Computed values

When MgFe2O3 [Immm] is calculated with GGA-PBEsol, the volume of the unit cell (Z = 2) is 113.4 Å³.

We ran r2SCAN meta-GGA on SrLaGaGe [No. 38] and found that its volume of the unit cell is 227.8 Å³, its number of formula units Z is 2 and its volume per atom is 28.47 Å³.

We ran GGA-PBEsol on Pb2SnZnSe4 [No. 6] and found that its volume of the unit cell is 240.0 Å³ and its number of atoms in the cell is 8.

We ran r2SCAN+rVV10 on ZrNbMoS5 [No. 8] and found that its volume of the unit cell is 2992 Å³, its number of formula units Z is 20 and its volume per atom is 18.70 Å³.

We ran r2SCAN meta-GGA on RhAsS [No. 29] and found that its volume of the unit cell (12 atoms) is 196.0 Å³.

We ran r2SCAN+D4 on trigonal tellurium [No. 152] and found that its volume of the unit cell is 103.8 Å³, its number of atoms in the cell is 3 and its volume per atom is 34.60 Å³.

We ran GGA-PBE on AgCNS [P63mc] and found that its volume of the unit cell (8 atoms) is 189.5 Å³.

When Li2TlAsCl6 [No. 148] is calculated with HSE06 hybrid DFT, the volume of the unit cell (hexagonal axes) is 814.2 Å³, the number of formula units Z is 3 and the volume per atom is 27.14 Å³.

We ran GGA-PBEsol on Pt3Ta2Se8 [No. 55] and found that its volume of the unit cell (26 atoms) is 579.8 Å³.

We ran r2SCAN+U+rVV10 on RbSn2VBr8 [No. 2] and found that its volume of the unit cell (12 atoms) is 388.9 Å³.

We ran PBE+U on PtCrO3 [No. 148] and found that its volume of the unit cell (hexagonal axes, Z = 6) is 339.6 Å³.

When AgSb2Sn [No. 99] is calculated with PET-OMat-S (machine-learned potential), the volume of the unit cell is 100.6 Å³ and the number of atoms in the cell is 4.

When B5P2AsBi2 [No. 1] is calculated with GGA-PBEsol, the volume of the unit cell is 148.6 Å³, the number of formula units Z is 1 and the volume per atom is 14.86 Å³.

We ran r2SCAN meta-GGA on LaMgNi3Cu [No. 160] and found that its volume of the unit cell (hexagonal axes) is 271.3 Å³ and its number of atoms in the cell is 18.

When Zn3HgTe4 [No. 215] is calculated with MACE-MPA-0 (machine-learned potential), the volume of the unit cell is 252.3 Å³ and the number of atoms in the cell is 8.

We ran GGA-PBEsol on NbRhCo4 [No. 216] and found that its volume of the unit cell (Z = 4) is 287.0 Å³.

We ran PET-MAD-S 1.6 (machine-learned potential) on Pd4AuIn [C2/m] and found that its volume of the unit cell (Z = 2) is 193.1 Å³.

We ran GGA-PBE on NaGaSi2O6 [C2/c] and found that its volume of the unit cell (Z = 4) is 436.8 Å³ and its volume per atom is 10.92 Å³.

We ran r2SCAN meta-GGA on BaPd5Si2 [Immm] and found that its volume of the unit cell is 288.8 Å³ and its number of atoms in the cell is 16.

When Ge3SiO8 [P3221] is calculated with r2SCAN meta-GGA, the volume of the unit cell is 479.5 Å³, the number of formula units Z is 3 and the volume per atom is 13.32 Å³.

We ran GFN1-xTB (tight binding) on AlB5N6 [No. 38] (remark: doubtful: it relaxed to a cell whose proportions differ from the given one's by over 8%) and found that its volume of the unit cell (24 atoms) is 262.7 Å³ and its volume per atom is 10.95 Å³.

We ran r2SCAN meta-GGA on Li2PtP [No. 194] and found that its volume of the unit cell (8 atoms) is 115.3 Å³.

When barium bismuthate [No. 146] is calculated with r2SCAN meta-GGA, the volume of the unit cell (hexagonal axes) is 545.2 Å³ and the number of formula units Z is 6.

We ran r2SCAN+SOC on BaSrCuGe [No. 160] and found that its volume of the unit cell (hexagonal axes) is 427.1 Å³ and its number of atoms in the cell is 12.

When Sc4IrPd3 [No. 123] is calculated with MACE-MPA-0 (machine-learned potential), the volume of the unit cell (8 atoms) is 142.5 Å³.

We ran PET-OMAD-S (machine-learned potential) on Sn4Ge3Pb2Si [No. 160] and found that its volume of the unit cell (hexagonal axes, 30 atoms) is 917.7 Å³ and its volume per atom is 30.59 Å³.

When VNiZn [No. 59] is calculated with r2SCAN meta-GGA, the volume of the unit cell is 74.16 Å³, the number of atoms in the cell is 6 and the volume per atom is 12.36 Å³.

When RbSbO3 [No. 221] is calculated with GGA-PBEsol, the volume of the unit cell is 65.85 Å³ and the number of formula units Z is 1.

We ran HSE06 hybrid DFT on hexagonal LiZnSb [P63mc] and found that its volume of the unit cell is 122.6 Å³ and its number of formula units Z is 2.

We ran r2SCAN+rVV10 on K4(SO4)Te [R3m] and found that its volume of the unit cell (hexagonal axes, Z = 3) is 792.9 Å³ and its volume per atom is 26.43 Å³.

We ran MACE-MPA-0 (machine-learned potential) on Sr4Ni4SbAs3N2 [No. 1] and found that its volume of the unit cell is 278.0 Å³ and its number of atoms in the cell is 14.

When K2CaH3F [Immm] is calculated with PET-MAD-S 1.6 (machine-learned potential), the volume of the unit cell (14 atoms) is 273.2 Å³.